First-principles data

Q: What does DFT (PBEsol) give for tetragonal ordered Mg0.4Zn0.6Se [I4/mmm]?
A: The unit-cell volume (20 atoms) is 381.9 Å³.

Q: What does DFT (r2SCAN) give for tetragonal NaMnSb [P4/nmm]?
A: The unit-cell volume (6 atoms) is 158.4 Å³.

Q: What does DFT (PBEsol) give for Ti5Si [Cmmm] (remark: doubtful: it relaxed to a cell whose proportions differ from the given one's by over 8%)?
A: The cell volume V (12 atoms) is 187.0 Å³ and the volume per atom is 15.58 Å³.

Q: What does hybrid DFT (HSE06) give for monoclinic In2Se [P2_1/m]?
A: The unit cell volume (6 atoms) is 162.4 Å³ and the volume per atom is 27.06 Å³.

Q: What does DFT (r2SCAN) give for cubic Zr3Te [Pm-3m]?
A: The unit cell volume is 87.60 Å³ and the number of atoms in the cell is 4.

Q: What does PET-MAD-S 1.6 (machine-learned potential) give for fcc Y [Fm-3m]?
A: The cell volume V is 133.2 Å³ and the number of atoms in the cell is 4.

Task: estimate the DFT (PBE) result for monoclinic NaAu7O4 [C2/m].
Answer: volume of the conventional unit cell (24 atoms) 444.0 Å³ and volume per atom 18.50 Å³

Task: estimate the PET-OMat-S (machine-learned potential) result for Zr5Ni3 [P4/mmm].
Answer: volume of the unit cell (8 atoms) 144.3 Å³

Q: What does DFT (r2SCAN) give for cubic Cu4AuSb [F-43m]?
A: The unit cell volume is 344.4 Å³, the number of atoms in the cell is 24 and the volume per atom is 14.35 Å³.

Q: What does hybrid DFT (HSE06) give for tetragonal Cs2ReFBr5 [I4mm] (remark: not the ground state)?
A: The unit-cell volume (Z = 2) is 647.8 Å³ and the volume per atom is 35.99 Å³.

Task: estimate the DFT (PBEsol) result for tetragonal MnPt4Co5 [P4/m].
Answer: cell volume V 126.5 Å³ and number of atoms in the cell 10

Task: estimate the DFT (r2SCAN) result for monoclinic ZrTe2 [C2/m].
Answer: unit cell volume (12 atoms) 326.6 Å³

Task: estimate the r²SCAN+rVV10 result for rhombohedral LaLuSb2 [R-3m].
Answer: unit cell volume (hexagonal axes, 12 atoms) 373.1 Å³

Task: estimate the GAM result for orthorhombic WZr2TiN4 [Pmm2].
Answer: cell volume (Z = 1) 87.86 Å³

Q: What does DFT (PBEsol) give for orthorhombic Hg2Tl4ClF3 [C222]?
A: The conventional cell volume is 519.6 Å³ and the number of atoms in the cell is 20.

Q: What does r²SCAN+rVV10 give for monoclinic B8Se12S3I6 [P2_1/m]?
A: The unit cell volume (Z = 2) is 1667 Å³.

Task: estimate the DFT (r2SCAN) result for trigonal KAlO2 [P-3m1].
Answer: unit-cell volume 44.91 Å³ and number of formula units Z 1

Q: What does DFT (r2SCAN) give for monoclinic Rb3K2AtO6 [C2/m]?
A: The cell volume (Z = 2) is 460.3 Å³.

Q: What does DFT (PBEsol) give for hcp Li [P63/mmc]?
A: The volume of the unit cell is 40.14 Å³ and the number of atoms in the cell is 2.

Q: What does r²SCAN+rVV10 give for C11H11ClN2O2S [P-1]?
A: The unit-cell volume (Z = 2) is 568.4 Å³.

Q: What does DFT (r2SCAN) give for triclinic Ag4Au2In3 [P-1]?
A: The cell volume (9 atoms) is 170.1 Å³ and the volume per atom is 18.90 Å³.

Task: estimate the DFT (r2SCAN) result for monoclinic Pd4AuBi [C2/m].
Answer: unit cell volume (Z = 2) 202.9 Å³

Q: What does DFT (r2SCAN) give for tetragonal La2Lu5Pd4 [I4/mmm]?
A: The unit cell volume is 524.9 Å³, the number of formula units Z is 2 and the volume per atom is 23.86 Å³.

Task: estimate the PET-OMAD-S (machine-learned potential) result for monoclinic CuAgGaAlTe4 [C2].
Answer: unit cell volume 455.8 Å³ and number of formula units Z 2